We ran r2SCAN on the Sc-Mg-In compound Sc4Mg3In (space group R-3m, #166) and found that its bare Drude plasma energy is 2.95 eV, its position of the lowest plasmon resonance is 12.20 eV, its −ε1/ε2 at 633 nm is 0.21, its total solar absorptance of an opaque surface is 44 %, its luminous transmittance T_lum for a 10 nm thin film is 28 % and its hyperbolic spectral bandwidth Δ(ħω) is 0.00 eV.

When the W-Pd-Au compound WPd4Au (space group Pmmm, #47) is calculated with r2SCAN, the orbital-resolved DOS at EF for W 5d (eV⁻¹ per W atom) is 1.04, the orbital-resolved DOS at EF for Pd 4d (eV⁻¹ per Pd atom) is 0.35 and the orbital-resolved DOS at EF for Au 5d (eV⁻¹ per Au atom) is 0.16.

When the Ti-Nb-Pt compound Ti3Nb3Pt2 (space group Pmm2, #25) is calculated with MACE-MPA-0 (machine-learned potential) (remark: without LO-TO splitting), the top zone-centre optical mode is 313 cm-1.

When C10H8Cl2MnN2 (space group Pban) is calculated with r2SCAN+rVV10, the net spin moment is 0.00 μ_B/atom.

When C9H12N2O4 (space group P2_1, #4) is calculated with r2SCAN+rVV10 shifted to the HSE06 gap, the refractive index in the long-wavelength limit is 1.76, the electronic contribution to the dielectric constant is 3.10, the refractive index at 589 nm is 1.82, the birefringence in the long-wavelength limit is 0.109, the birefringence at a wavelength of 589 nm is 0.101 and the Abbe no. is 16.

We ran HSE06 on a nearest-neighbor P(Ge)–Sb(Si) pair in zinc-blende SiGe (modeled as an ordered alloy) (remark: P_Ge–Sb_Si(+2) can rearrange into a lower defect; shallow levels aren't counted) and found that its maximum stable defect charge q is 2 e.

We ran r2SCAN on CsCr5S8 (space group C2/m) and found that its shear modulus μ is 40.2 GPa, its elastic modulus (E) is 99.7 GPa, its lateral contraction ratio ν is 0.24, its mass density is 3.99 g cm⁻³, its B is 62.3 GPa and its elastic anisotropy (universal index) is 0.51.

We ran r2SCAN with spin–orbit coupling on electrons in Ag3Ga(PO4)2 (space group C2/m) and found that its thermoelectric power (TEP) at 600 K with doping of 1e+18 per cubic centimetre is -497 uV/K, its thermoelectric power (TEP) at 600 K with doping of 1e+19 per cubic centimetre is -302 uV/K and its thermoelectric power (TEP) at 600 K with doping of 1e+20 per cubic centimetre is -127 uV/K.

When the copper molybdenum selenide CuMo6Se6 (space group C2/m, #12) is calculated with r2SCAN+rVV10, the optical absorption per unit volume of a small spherical particle in water between 400 and 700 nm is 6.0 μm²/μm³ and the optical absorption per unit volume of a small spherical particle in water between 700 and 1350 nm is 1.7 μm²/μm³.

When the magnesium cadmium sulfide Mg2CdS3 (space group Fdd2, #43) is calculated with r2SCAN, the electron mass parallel to the a-axis is 0.27 m_e, the effective electron mass in the c direction is 0.28 m_e and the electron effective mass along b is 0.28 m_e.

We ran r2SCAN+rVV10 on the Na-Sr-Hg compound NaSrHg (space group I4/mmm, #139) and found that its shear modulus μ is 11 GPa and its elastic modulus (E) is 28 GPa.

We ran r2SCAN on the thallium silver sulfide TlAg3S2 (space group Pbcn, #60) and found that its ⟨V_Bader⟩(Tl) is 27.9 Å3, its ⟨V_Bader⟩(Ag) is 19.2 Å3 and its ⟨V_Bader⟩(S) is 22.3 Å3.

In experiments on Sc2Si2O7 (C2/m), the refractive index is 1.809 (thortveitite, single crystal, at 589 nm, greatest principal value). When thortveitite-type scandium pyrosilicate is calculated with HSE06+BSE, the Eb (lowest direct exciton) is 1.341 eV, the optical gap (lowest bright exciton) is 5.632 eV and the refractive index at 589 nm including excitonic effects is 1.859.

We ran r2SCAN on the barium bismuth oxide BaBi2O6 (space group P-31m, #162) and found that its mass density is 6.86 g cm⁻³, its decomposition energy (negative if stable) is -9 meV/atom and its cohesive energy is 4.10 eV atom⁻¹.

We ran HSE06 on BaCrAsO6 (space group P312) and found that its magnitude of the largest Cr magnetic moment within atomic spheres is 1.00 Bohr magnetons.

We ran r2SCAN on the (20-3) surface of Ho5S7 (space group C2/m) and found that its work function Φ is 3.85 eV.

When the strontium lanthanum tungsten oxide Sr2LaWO6 (space group C2/m, #12) is calculated with r2SCAN+U and HSE06, the frequency of the highest polar LO mode is 707 cm-1.

We ran Boltzmann equation in r2SCAN+rVV10 on Ga4GeSb2Se (space group I-42m, #121) and found that its Wigner coherence term as a fraction of the total lattice thermal conductivity at 300 K (r2SCAN, Boltzmann transport) is 1.15 %, its κph anisotropy ratio (max/min, 300 K, r2SCAN-BTE) is 1.09, its smallest eigenvalue of the κL tensor at 300 K (r2SCAN-BTE) is 9.32 W/(m K), its ⟨Γ/ω⟩ (phonon BTE, r2SCAN, 300 K) is 0.86 % and its average lattice thermal conductivity at 300 K (r2SCAN+rVV10) is 9.9 W/(m K).

When Pm-3m CsPbCl3(110) on I-42d CuInS2(110) is calculated with r2SCAN+rVV10, the work of separation is 0.490 J/m², the shortest nearest-neighbor distance across the interface is 2.54 Å and the interface dipole Δ is -0.748 eV.

When a freestanding sheet of lithium scandium iodide LiScI4 (space group C2/m, #12) (layer number N = 1) is calculated with PET-MAD-S 1.6+D3(BJ) (machine-learned potential), the cleavage energy Ecl is 0.19 J/m².

We ran SevenNet-l3i5 (machine-learned potential) on the copper indium gallium oxide Cu2InGaO4 (space group R-3m, #166) and found that its heat of formation is -1.20 eV atom⁻¹.

When the rubidium cadmium fluoride Rb2CdF6 (space group Fm-3m, #225) is calculated with PBEsol, the lowest optical phonon frequency at Γ (imaginary shown as negative) is 59.80 cm-1.

We ran r2SCAN on the samarium uranium sulfide Sm2US5 (space group Pnma, #62) (calculated at 300 K) and found that its phonon frequency at 50% of cumulative κ_lat (grain size 100 nm) is 46 cm-1 and its phonon frequency at 90% of cumulative κ_lat (grain size 100 nm) is 122 cm-1.

We ran r2SCAN+rVV10 on the cesium cerium telluride CsCeTe2 (space group P6_3/mmc, #194) (remark: Two compounds that might be among its lowest competing phases, Cs3Ce11Te18 (structure by analogy, space group C2/m, with 32 atoms in its primitive cell) and CsCe3Te5 (structure by analogy, space group Pnma, with 36 atoms in its primitive cell), went uncalculated, so the energy above the hull may be too low) and found that its energy above the ground-state hull is 0.0 meV/atom.

We ran r2SCAN+rVV10 on C6H18CoHgN4S5Sb2 (space group P-1, #2) and found that its number of 2p electrons per nitrogen atom in filled states is 3.9, its VBM-referenced center of mass of the occupied N 2p partial DOS is -6.23 eV, its number of 1s electrons per hydrogen atom in filled states is 0.6, its VBM-referenced center of mass of the occupied H 1s partial DOS is -6.62 eV, its number of 5d electrons per mercury atom in filled states is 9.9 and its VBM-referenced center of mass of the occupied Hg 5d partial DOS is -6.40 eV.

When the magnesium palladium antimonide Mg2Pd3Sb (space group C2/m, #12) is calculated with r2SCAN, the volume per atom is 16.6 Å^3/atom.

We ran r2SCAN on the Sr-Ag-Al compound Sr2Ag2Al (space group C2/m, #12) and found that its hyperbolic spectral bandwidth Δ(ħω) is 0.00 eV and its average interband ε₂ between 800 and 2500 nm is 38.

When the Sr-In compound SrIn5 (space group P6/mmm, #191) is calculated with r2SCAN, the optical absorption per unit volume of a small spherical particle in water between 400 and 700 nm is 8.7 μm²/μm³ and the optical absorption per unit volume of a small spherical particle in water between 700 and 1350 nm is 2.1 μm²/μm³.

When the Sr-La-Cu compound SrLaCu3 (space group Cmcm, #63) is calculated with r2SCAN, the reflectivity at 450 nm is 47 %, the reflectivity at 550 nm is 56 %, the reflectivity at 633 nm is 68 % and the reflectivity at 650 nm is 69 %.

When LaPdZn2Al (space group Imm2) is calculated with r2SCAN, the principal EFG component Vzz at the La site is 7.86 ×10²¹ V/m², the quadrupole asymmetry parameter for lanthanum is 0.27, the modulus of the lanthanum nuclear quadrupole coupling e²Qq/h is 39.2 MHz, the maximum lanthanum nuclear quadrupole resonance (NQR) frequency is 8.33 MHz, the principal EFG component Vzz at the Pd site is -3.66 ×10²¹ V/m² and the quadrupole asymmetry parameter for palladium is 0.50.

We ran r2SCAN+rVV10 with HSE06 band edges on the ZnSnSb2(101) (I-42d)/AgAlTe2(101) (I-42d) heterojunction, fit 2 (remark: this method missed its lab check) and found that its conduction band offset (ZnSnSb2 relative to AgAlTe2) is -1.07 eV.

We ran r2SCAN on the La-Mn-Zn compound LaMnZn11 (space group C2/m, #12) and found that its plasma energy ħω_p is 3.40 eV, its root-mean-square Fermi velocity is 5.54 ×10⁵ m/s, its product of resistivity and mean free path is 25.9 ×10⁻¹⁶ Ω m², its minimum plasma frequency is 2.83 eV, its largest principal plasma frequency is 4.12 eV and its resistivity × MFP along the best axis is 19.3 ×10⁻¹⁶ Ω m².